Al$_4$RuSr [#51] | r2SCAN meta-GGA | shortest Ru–Al distance 2.37 Å | shortest Sr–Ru distance 3.19 Å
trigonal Au2KRbTe2 [P-3m1, no. 164] | r2SCAN+rVV10 | shortest Au–Te distance 2.71 Å | shortest K–Au distance 3.60 Å | shortest Rb–Te distance 3.73 Å
Ga$_2$Au$_3$Rb [#62] | r2SCAN meta-GGA | shortest Au–Ga distance 2.57 Å | shortest Rb–Au distance 3.51 Å
Fe3V2Sb(PO4)6 [R3] | r2SCAN+U | shortest P–O distance 1.50 Å | shortest Fe–O distance 1.93 Å | shortest Sb–O distance 1.93 Å | shortest V–O distance 2.14 Å
TlRa$_2$Cu$_2$CmO$_7$ [#25] | r2SCAN meta-GGA | shortest Cu–O distance 1.96 Å | shortest Tl–O distance 2.11 Å | d$_{NN}$(Cm–O) 2.46 Å | shortest Ra–O distance 2.72 Å
AgDySrSe$_3$ [#11] | r2SCAN+rVV10 | shortest Ag–Se distance 2.63 Å | shortest Dy–Se distance 2.85 Å | shortest Sr–Se distance 3.12 Å
ZnTi$_2$B$_2$ [#65] | r2SCAN meta-GGA | minimum B–B interatomic distance 1.74 Å | shortest Ti–B distance 2.32 Å | shortest Zn–B distance 2.40 Å
InCo [#191] | r2SCAN meta-GGA | minimum Co–Co interatomic distance 2.60 Å | shortest Co–In distance 2.60 Å
Ba2PtZn7 [P-4m2] | r2SCAN meta-GGA | shortest Pt–Zn distance 2.57 Å | minimum Zn–Zn interatomic distance 2.57 Å | shortest Ba–Zn distance 3.44 Å
YAg$_2$NaBr$_6$ [#146] | r2SCAN+rVV10 | shortest Y–Br distance 2.79 Å | shortest Ag–Br distance 2.80 Å | shortest Na–Br distance 2.88 Å
Au$_5$Pt$_4$ [#139] | r2SCAN meta-GGA | minimum Pt–Pt interatomic distance 2.76 Å | minimum Au–Au interatomic distance 2.83 Å
Ni$_6$Sc$_2$C [#225] | r2SCAN meta-GGA | shortest Ni–C distance 1.91 Å | shortest Sc–Ni distance 2.65 Å
Ca2YScS4 [P2/m] | r2SCAN meta-GGA | shortest Sc–S distance 2.68 Å | shortest Y–S distance 2.74 Å | shortest Ca–S distance 2.77 Å
Zn4SeS3 [P-43m] | r2SCAN meta-GGA | shortest Zn–S distance 2.34 Å | shortest Zn–Se distance 2.42 Å
rutile-type ZrO$_2$ [#136] | r2SCAN meta-GGA | shortest Zr–O distance 2.10 Å
CoYb$_2$RaO$_5$ [#71] | r2SCAN+U | shortest Co–O distance 1.88 Å | shortest Yb–O distance 2.22 Å | shortest Ra–O distance 2.89 Å
C$_3$H$_{10}$CdCl$_3$N [#62] | r2SCAN+rVV10 | shortest N–H distance 1.04 Å | shortest H–C distance 1.09 Å | shortest H–Cl distance 2.16 Å | shortest Cd–Cl distance 2.61 Å
Zr$_4$ON [#109] | r2SCAN meta-GGA | shortest Zr–N distance 2.24 Å | shortest Zr–O distance 2.24 Å
Zn$_5$CoTi$_6$ [#71] | r2SCAN meta-GGA | shortest Ti–Co distance 2.62 Å | shortest Ti–Zn distance 2.67 Å
Ni5Rh6Cu [Immm] | r2SCAN meta-GGA | shortest Ni–Rh distance 2.56 Å | minimum Ni–Ni interatomic distance 2.57 Å | shortest Rh–Cu distance 2.60 Å
Au$_5$Pd$_2$Mn [#55] | r2SCAN meta-GGA | shortest Pd–Au distance 2.80 Å | shortest Mn–Au distance 2.81 Å
LiTlPo [P4/nmm] | r2SCAN+rVV10 | shortest Li–Po distance 2.92 Å | shortest Tl–Po distance 3.39 Å
CaFeBN [P4/nmm] | r2SCAN meta-GGA | shortest B–N distance 1.37 Å | shortest Fe–B distance 2.25 Å | shortest Ca–N distance 2.45 Å
ZnAuSb$_2$ [#8] | r2SCAN meta-GGA | shortest Au–Zn distance 2.60 Å | shortest Zn–Sb distance 2.62 Å | shortest Au–Sb distance 2.71 Å
ScTm$_2$Rb$_3$Te$_6$ [#12] | r2SCAN+rVV10 | shortest Sc–Te distance 2.97 Å | shortest Tm–Te distance 3.05 Å | shortest Rb–Te distance 3.58 Å
CuIr$_3$Hf$_4$ [#25] | r2SCAN meta-GGA | shortest Hf–Ir distance 2.64 Å | shortest Ir–Cu distance 2.76 Å
ULaO$_2$Cl$_2$ [#99] | r2SCAN+U | shortest U–O distance 2.38 Å | shortest La–O distance 2.39 Å | shortest La–Cl distance 3.15 Å | shortest U–Cl distance 3.15 Å
GaCuTi$_6$ [#123] | r2SCAN meta-GGA | shortest Ti–Cu distance 2.81 Å | minimum Ti–Ti interatomic distance 2.81 Å | shortest Ti–Ga distance 2.82 Å
Pd$_2$Mg$_5$ [#194] | r2SCAN meta-GGA | shortest Mg–Pd distance 2.60 Å
VNb$_4$Ta [#164] | r2SCAN meta-GGA | minimum Nb–Nb interatomic distance 2.80 Å | shortest Ta–V distance 2.84 Å
PuPdLi$_4$O$_6$ [#5] | r2SCAN+U | shortest Li–O distance 1.98 Å | shortest Pd–O distance 2.03 Å | shortest Pu–O distance 2.20 Å
Ba$_2$SiTe$_2$S$_2$ [#11] | r2SCAN+rVV10 | shortest Si–S distance 2.13 Å | shortest Si–Te distance 2.51 Å | shortest Ba–S distance 3.20 Å